{"formula": "monoclinic Cd2ZrF8·6H2O", "sg": "C2/c", "xc": "r2SCAN+rVV10", "conduction-band effective mass [mₑ]": 0.57}
{"formula": "tetragonal Cd3Mn2Te5", "sg": "I-4m2", "xc": "r2SCAN+rVV10", "conduction-band effective mass [mₑ]": 0.27}
{"formula": "triclinic C16H4Cl4N4", "sg": "P-1", "case": "at 0.5 GPa", "xc": "r2SCAN+D3(BJ)", "remark": "doubtful: the cell isn't fully relaxed", "conduction-band effective mass [mₑ]": 3.05}
{"formula": "monoclinic AcK2ScTe4", "sg": "P2/m", "xc": "r2SCAN+rVV10", "conduction-band effective mass [mₑ]": 0.77}
{"formula": "monoclinic C16H12N4O4Zn", "sg": "C2/c", "xc": "r2SCAN+rVV10", "conduction-band effective mass [mₑ]": 13.00}
{"formula": "tetragonal KN3 (potassium azide)", "sg": "P4/mmm", "xc": "DFT-r2SCAN", "conduction-band effective mass [mₑ]": 0.71}
{"formula": "tetragonal CdClF2Tl", "sg": "P4mm", "xc": "r2SCAN+rVV10", "conduction-band effective mass [mₑ]": 0.58}
{"formula": "triclinic BaCaO6SrW", "sg": "P-1", "xc": "DFT-r2SCAN", "conduction-band effective mass [mₑ]": 1.00}
{"formula": "YMg3P3", "sg": "P63/mmc", "xc": "DFT-r2SCAN", "conduction-band effective mass [mₑ]": 0.50}
{"formula": "hexagonal Ba3O9Te2", "sg": "P63/mmc", "xc": "DFT-r2SCAN", "conduction-band effective mass [mₑ]": 0.50}
{"formula": "1T-Br2CGd2", "xc": "r2SCAN+rVV10", "conduction-band effective mass [mₑ]": 0.37}
{"formula": "monoclinic Cs2I5In2K", "sg": "C2/m", "xc": "N12", "conduction-band effective mass [mₑ]": 0.86}